DFT results

Calculations on In2PSb (P3m1) with DFT-PBEsol yield a cell volume V (4 atoms) of 118.3 Å³. With DFT-PBE, we obtain for InBAsSb (R3m) a cell volume V (hexagonal axes, 12 atoms) of 259.2 Å³. Calculations on LiCsH2 (R3m) with DFT-HSE06 yield a cell volume V (hexagonal axes) of 228.8 Å³ and a number of formula units Z of 3. With PET-OMat-S (machine-learned potential), we obtain for Al2AsP (P-4m2) a cell volume V of 88.62 Å³, a number of atoms in the cell of 4 and a volume per atom of 22.15 Å³. With r2SCAN+rVV10, we obtain for VTi4N4 (I4/m) a cell volume V of 181.9 Å³, a number of atoms in the cell of 18 and a volume per atom of 10.11 Å³. With DFT-PBE, we obtain for CdTe a cell volume V of 291.2 Å³ and a number of formula units Z of 4. With r2SCANh, we obtain for AlGa20Y11O48 (C2) a cell volume V of 1834 Å³ and a number of atoms in the cell of 160. Calculations on VHfAg2O5 (C2/c) with r2SCAN+U yield a cell volume V (Z = 8) of 991.4 Å³.